Calculated properties

amorphous Si-H-C-N (24 at.% H, 20 at.% C and 12 at.% N, balance Si, 2.240 g/cc) / r2SCAN with HSE06's shift (remark: a learned potential made the glass; this method failed a lab check: refractive index) / real part of the refractive index at 633 nm: 2.477
amorphous Ga0.65Zn0.35O1.325 / r2SCAN with HSE06's shift (remark: a learned potential made the glass) / real part of the refractive index at 633 nm: 1.928
amorphous B-H-Si (22 at.% H and 21 at.% Si, balance B, 2.141 g/cc) / r2SCAN with HSE06's shift (remark: a learned potential made the glass; this method failed a lab check: refractive index) / real part of the refractive index at 633 nm: 3.466
amorphous Zn0.63Ga0.22Si0.15O1.26 / r2SCAN with HSE06's shift (remark: a learned potential made the glass) / real part of the refractive index at 633 nm: 1.866
amorphous Si-H (45 at.% H, balance Si, 2.042 g/cc) / r2SCAN with HSE06's shift (remark: a learned potential made the glass; this method failed a lab check: refractive index) / real part of the refractive index at 633 nm: 3.238